Simulation summary

compound  symmetry  functional  remark  result
CaY2O4  Cmcm  r2SCAN+D3(BJ)  -  cell volume V 390.6 Å³; number of atoms in the cell 28
InB2As2Sb  Imm2  PBEsol  -  cell volume V (12 atoms) 221.9 Å³
LaOBiTe2  P4/nmm, #129  MACE-MPA-0 (machine-learned potential)  -  cell volume V 296.1 Å³; number of formula units Z 2
manganese distannide  I4/mcm, #140  PBEsol  -  cell volume V 225.1 Å³; number of atoms in the cell 12
MoTiHgO6  Cm, #8  r2SCAN+D4  -  cell volume V 231.3 Å³; number of formula units Z 2; volume per atom 12.85 Å³
silicon carbide  I212121, #24  PET-OMat-S (machine-learned potential)  -  cell volume V 178.9 Å³; number of atoms in the cell 16; volume per atom 11.18 Å³
ZrSiN2O  Cm  PBE  -  cell volume V 291.5 Å³; number of formula units Z 4; volume per atom 14.58 Å³
PbCo8Mn4Sb3  Pm-3m, #221  r2SCAN  -  cell volume V 215.4 Å³; number of formula units Z 1
Tl2SnF6  Fm-3m  r2SCAN  -  cell volume V 648.0 Å³; number of atoms in the cell 36; volume per atom 18.00 Å³
BaZnO2  P3121  PBEsol  -  cell volume V (12 atoms) 197.4 Å³; volume per atom 16.45 Å³
NiFeB2  Pmn21, #31  MACE-MPA-0 (machine-learned potential)  doubtful: it relaxed to a cell whose proportions differ from the given one's by over 8%  cell volume V 63.30 Å³; number of formula units Z 2; volume per atom 7.912 Å³
SrMgZn2Ga2  C2/m  r2SCAN  -  cell volume V 247.1 Å³; number of formula units Z 2
PdMnO4  I41md, #109  r2SCAN  -  cell volume V 236.9 Å³; number of atoms in the cell 24
AuIn4Sb5  Cm, #8  PET-OMat-S (machine-learned potential)  -  cell volume V (Z = 2) 702.3 Å³
Ti2CuAl4  R-3m  SevenNet-0 (machine-learned potential)  doubtful: it relaxed to a cell whose proportions differ from the given one's by over 8%  cell volume V (hexagonal axes, Z = 3) 329.1 Å³; volume per atom 15.67 Å³
La2SbO2  I4/mmm, #139  PET-MAD-S 1.6 (machine-learned potential)  -  cell volume V 227.8 Å³; number of atoms in the cell 10
TiNi3Al6  Amm2  PBEsol  -  cell volume V (20 atoms) 270.0 Å³; volume per atom 13.50 Å³
Al4ZrGeO10  Amm2  SevenNet-l3i5 (machine-learned potential)  -  cell volume V 348.0 Å³; number of atoms in the cell 32
CdNa2Cl4  Pbam, #55  r2SCAN+rVV10  -  cell volume V (Z = 2) 321.7 Å³; volume per atom 22.98 Å³
HgCaGe  Pnma, #62  r2SCAN+rVV10  -  cell volume V 273.5 Å³; number of formula units Z 4
α-Sn  Fd-3m  RPBE  -  cell volume V 303.6 Å³; number of atoms in the cell 8
AlGa2N3  P3m1, #156  r2SCAN  -  cell volume V 132.6 Å³; number of formula units Z 2
A15 AuV3  Pm-3n, #223  r2SCAN+rVV10  -  cell volume V (Z = 2) 112.4 Å³
NiRb2O2  I4/mmm, #139  r2SCAN+rVV10  -  cell volume V 219.7 Å³; number of atoms in the cell 10
TiHfCa2O6  R3, #146  r2SCANh  -  cell volume V (hexagonal axes, 30 atoms) 381.6 Å³
Pb2Si3C2Ge3  R3m, #160  PET-OMat-S (machine-learned potential)  -  cell volume V (hexagonal axes) 609.2 Å³; number of formula units Z 3
Zn2Hg3CdTe6  P3m1, #156  Stillinger-Weber (force field)  -  cell volume V (Z = 1) 381.7 Å³
W8HgMg15O40  Cm, #8  r2SCANh  -  cell volume V 1551 Å³; number of formula units Z 2
CuNiCo  C2, #5  AM05  -  cell volume V 127.0 Å³; number of formula units Z 4
In14CoFe6Zr9  Fm-3m, #225  PBE  -  cell volume V 2386 Å³; number of atoms in the cell 120; volume per atom 19.88 Å³
K2ZnAs2  C2/c  HSEsol  -  cell volume V 561.2 Å³; number of formula units Z 4; volume per atom 28.06 Å³
In2CuAgTe4  I-42m, #121  r2SCAN  -  cell volume V (Z = 2) 513.3 Å³; volume per atom 32.08 Å³